| Compound | Symmetry | Functional | Remark | Result |
|---|---|---|---|---|
| Cd3Br2Cl4 | P-1 | PET-MAD-S 1.6+D3(BJ) (machine-learned potential) | - | volume of the unit cell (9 atoms) 236.0 Å³ |
| galena (PbS) | Fm-3m | DFT-PBEsol | - | volume of the unit cell (8 atoms) 205.0 Å³ |
| 6H hexagonal perovskite Ba3SrTa2O9 | - | PBE0 | - | volume of the unit cell 495.9 Å³; number of formula units Z 2 |
| Hf2ZrSiO8 | Pmm2 | MACE-MPA-0 (machine-learned potential) | - | volume of the unit cell (12 atoms) 131.9 Å³ |
| Ir2Ga | P4/mmm | DFT-r2SCAN | - | volume of the unit cell (Z = 2) 84.48 Å³ |
| silver cadmium iridium hydride (AgCdIrH6) | F-43m | vdW-DF2 | - | volume of the unit cell 372.9 Å³; number of formula units Z 4 |
| erbium scandium oxide (ErSc3O6) | Ia-3 | DFT-r2SCAN | - | volume of the unit cell (80 atoms) 998.4 Å³ |
| potassium magnesium aluminum telluride (KMg2AlTe4) | P3121 | HSEsol | - | volume of the unit cell (Z = 3) 814.3 Å³; volume per atom 33.93 Å³ |
| radium nitride (RaN2) | C2/c | PET-MAD-S 1.6 (machine-learned potential) | - | volume of the unit cell (12 atoms) 245.8 Å³ |
| cesium molybdenum mercury fluoride (Cs2MoHgF6) | Fm-3m | MACE-MPA-0 (machine-learned potential) | - | volume of the unit cell 1032 Å³; number of atoms in the cell 40 |
| lanthanum chromium vanadium oxide (La2CrVO6) | R-3 | DFT-PBEsol | not the ground state | volume of the unit cell (hexagonal axes, 30 atoms) 349.1 Å³ |
| Mg2Zn | P-62m | revPBE | - | volume of the unit cell (6 atoms) 118.6 Å³ |
| BaLaON | Pca21 | DFT-r2SCAN | - | volume of the unit cell 374.4 Å³; number of atoms in the cell 16; volume per atom 23.40 Å³ |
| Pt3P2 | P-4m2 | DFT-r2SCAN | - | volume of the unit cell (5 atoms) 78.34 Å³ |
| magnesium beryllium zinc arsenide (MgBeZnAs2) | P3m1 | DFT-r2SCAN | - | volume of the unit cell (Z = 1) 87.95 Å³; volume per atom 17.59 Å³ |
| lithium yttrium magnesium nitride (Li4YMgN3) | C222 | DFT-r2SCAN | - | volume of the unit cell 412.6 Å³; number of atoms in the cell 36; volume per atom 11.46 Å³ |
| ZrPI | P3m1 | DFT (LDA) | - | volume of the unit cell 76.24 Å³; number of formula units Z 1 |
| FePtBe2 | I4/mmm | DFT-r2SCAN | - | volume of the unit cell 85.36 Å³; number of formula units Z 2 |
| MgLaPd | P-62m | DFT-PBEsol | - | volume of the unit cell 208.1 Å³; number of formula units Z 3 |
| TaSnTe4 | P-6m2 | rev-vdW-DF2 | - | volume of the unit cell 175.2 Å³; number of atoms in the cell 6 |
| HfSi3C2Ge2 | Pm | DFT-PBEsol | - | volume of the unit cell (8 atoms) 127.3 Å³; volume per atom 15.91 Å³ |
| CaFe2Ni3 intermetallic | P6/mmm | DFT-PBEsol | - | volume of the unit cell (Z = 1) 82.14 Å³; volume per atom 13.69 Å³ |
| TiSn2S5Se | P3m1 | r2SCAN+D3(BJ) | - | volume of the unit cell 200.7 Å³; number of formula units Z 1 |
| TiSi39C40 | Cm | DFT-r2SCAN | - | volume of the unit cell (Z = 2) 1664 Å³ |